rhombohedral Ca2Fe2O5 (R-3m) was studied in r2SCAN+U, where its total magnetic moment equals 0.00 μB per formula unit.